Simulation summary

| Crystal | Space group | Method | Remark | Result |
|---|---|---|---|---|
| Y3Au4Si2 | C2/m | r²SCAN | - | unit cell volume (18 atoms) 376.0 Å³ |
| triclinic Ca2PbSnSi2O10 | P-1, No. 2 | r²SCAN | - | unit cell volume 404.2 Å³; number of formula units Z 2 |
| hexagonal LaPtSb | P63mc, No. 186 | r²SCAN | - | cell volume V 153.0 Å³; number of atoms in the cell 6; volume per atom 25.51 Å³ |
| rhombohedral B2NP | R3m, No. 160 | DFT-LDA | - | volume of the unit cell (hexagonal axes) 203.5 Å³; number of atoms in the cell 24 |
| rhombohedral TaWMo4Al2 | R-3m, No. 166 | EAM (force field) | - | conventional cell volume (hexagonal axes) 396.6 Å³; number of formula units Z 3 |
| monoclinic Ta2PdSe6 | C2/m, No. 12 | PBE+D3(BJ) | - | unit cell volume (18 atoms) 384.5 Å³ |
| tetragonal YCrCo6 | P4/mmm, No. 123 | DFT-LDA | doubtful | conventional cell volume 90.38 Å³; number of atoms in the cell 8 |
| orthorhombic K2PdCl3Br | Amm2, No. 38 | PET-OMat-S (machine-learned potential) | - | conventional cell volume 449.6 Å³; number of formula units Z 2; volume per atom 32.11 Å³ |
| CrRhAs | P-62m | r²SCAN | not the ground state | cell volume (9 atoms) 135.3 Å³ |
| cubic Cr2Ni | Fd-3m, No. 227 | AM05 | - | cell volume V 269.7 Å³; number of formula units Z 8 |
| monoclinic SbAsO4 | P21/m, No. 11 | GGA-PBE | - | volume of the conventional unit cell (12 atoms) 201.1 Å³ |
| tetragonal HfGeTe | P4/nmm, No. 129 | r²SCAN | - | volume of the conventional unit cell (Z = 2) 141.4 Å³ |
| tetragonal YPt7Sb2P2 | I4/mmm, No. 139 | r²SCAN | - | cell volume (24 atoms) 456.7 Å³ |
| cubic Zn(CN)2 | P-43m, No. 215 | r²SCAN | - | volume of the conventional unit cell (Z = 2) 203.8 Å³ |
| monoclinic Li3NiFeO5 | C2, No. 5 | r²SCAN | - | volume of the unit cell (40 atoms) 333.6 Å³ |
| monoclinic LiScBr4 | P2/m, No. 10 | r2SCAN+rVV10 | - | unit cell volume 159.5 Å³; number of atoms in the cell 6; volume per atom 26.58 Å³ |
| tetragonal NaAgIn4Bi | P4/mmm, No. 123 | r2SCAN+rVV10 | - | unit cell volume (Z = 1) 179.4 Å³ |
| monoclinic Ni2Ga2Si | C2/m, No. 12 | GGA-PBEsol | - | unit cell volume 129.7 Å³; number of formula units Z 2 |
| YNi2In | Pmma | r²SCAN | - | cell volume V (8 atoms) 141.0 Å³; volume per atom 17.63 Å³ |
| ScZr2Al | I-4m2 | DFT-LDA | - | unit-cell volume 157.4 Å³; number of atoms in the cell 8 |
| K2CuTaSe4 | Fddd | r2SCAN+rVV10 | - | unit-cell volume (64 atoms) 1821 Å³ |
| monoclinic TiSn2S2Se4 | C2/m, No. 12 | DFT-LDA | - | cell volume V (18 atoms) 401.3 Å³ |
| tetragonal Ag2CuTiSe4 | I-4, No. 82 | GGA-PBEsol | - | unit cell volume 377.6 Å³; number of atoms in the cell 16 |
| monoclinic CsUO3Cl | P21/m, No. 11 | r²SCAN | - | cell volume 277.7 Å³; number of formula units Z 2 |